Simulation summary

PBE0 run on AlGa3Te3Se (Cm), -1% biaxial strain in the (001) plane finished: calculated energy band gap = 2.15 eV
DFT-r2SCAN run on Nb4Au (01-18) (R-3m) finished: surface formation energy = 2.02 J m-2
r2SCAN with HSE06 band edges run on NdOCl (P4/nmm), S on Cl's site, in the growth that favours it most (remark: further charges may be stable) finished: defect formation energy at mid-gap = 0.26 eV
PET-MAD-S 1.6 (machine-learned potential) run on Bi2AsS (R-3m) (remark: doubtful: it relaxed to a cell whose proportions differ from the given one's by over 8%; without LO-TO splitting) finished: top zone-centre optical mode = 188 cm^-1
r2SCAN+rVV10 and r2SCAN run on Te2Se (R3m) finished: Fröhlich α (holes) = 0.572, E_bind of the hole polaron = 11 meV, polaron-renormalised hole mass = 0.39 m_0, effective LO phonon energy ħω_LO = 18 meV
r2SCAN+SOC run on SrCaSn (F-43m) finished: SOC-induced valence-band spin splitting = 0.00 meV, valence-band spin-splitting constant = 0.11 eV Å, SOC-induced conduction-band spin splitting = 0.00 meV, conduction-band spin-splitting coefficient α = 0.05 eV Å
GW (G₀W₀@r2SCAN) run on Nd(SO4)(OH) (P21/c) (remark: 4f levels left out) finished: calculated energy band gap = 9.05 eV
r2SCAN+SOC run on LaAgSe2 (P212121) finished: SOC-induced valence-band spin splitting = 5 meV, valence-band spin-splitting constant = 0.14 eV Å, SOC-induced conduction-band spin splitting = 7 meV, conduction-band spin-splitting coefficient α = 0.09 eV Å
DFT-HSE06 run on BaLu2PdO5 (P4/mbm) finished: calculated smallest direct gap = 3.88 eV, calculated E_gap with SO coupling = 3.69 eV
DFT-r2SCAN run on NbNi2B4 (Immm) finished: volume-normalised absorption cross-section of a small spherical particle in water over 400–700 nm = 14 μm²/μm³, volume-normalised absorption cross-section of a small spherical particle in water over 700–1350 nm = 4.5 μm²/μm³
DFT-r2SCAN run on Zr4Pd5In (P4/mmm), uniaxial strain ε = +2% along [110] finished: electronic density of states near the Fermi level (within about 0.2 eV) = 0.875 states/eV per atom, strain energy = 1.407 meV per atom, uniaxial stress (+ tensile, − compressive) = 1.133 GPa
r2SCAN+U, with HSE06's ε∞ run on FeVSbO6 (P42nm) finished: static dielectric constant κ = 34.5